Calculated properties

Calculations on interstitial Hf in Lu4Hf3O12 (P-1) with r²SCAN with HSE06 band edges yield a (4+/3+) level relative to the valence band maximum of 3.93 eV, a (4+/3+) level's depth below the conduction band minimum of 2.27 eV, a (3+/2+) level relative to the valence band maximum of 4.00 eV and a (3+/2+) level's depth below the conduction band minimum of 2.20 eV.